DFT results

1. D022 hafnium trialuminide: AM05 volume of the conventional unit cell 135.3 Å³, number of atoms in the cell 8
2. C15 ScAl2 (Fd-3m): r²SCAN volume of the conventional unit cell 430.8 Å³, number of atoms in the cell 24
3. rhombohedral Zn₄N₂Te (R3): r²SCAN volume of the conventional unit cell (hexagonal axes, 21 atoms) 441.8 Å³, volume per atom 21.04 Å³
4. VNbO4 (Imm2): GGA-PBE volume of the conventional unit cell (Z = 2) 217.0 Å³
5. rhombohedral ordered Cs₀.₅Rb₀.₅TlF₃ (R3): r²SCAN volume of the conventional unit cell (hexagonal axes) 636.9 Å³, number of atoms in the cell 30, volume per atom 21.23 Å³
6. Rb2Sn2O5 (P4/mmm): GGA-PBE volume of the conventional unit cell 152.7 Å³, number of formula units Z 1, volume per atom 16.96 Å³
7. orthorhombic Ca₃Au₉Si₂ (Pnnm): r²SCAN volume of the conventional unit cell (28 atoms) 557.2 Å³
8. orthorhombic Hg₂ZnO₃ (Cmc2₁): r²SCAN volume of the conventional unit cell (24 atoms) 368.9 Å³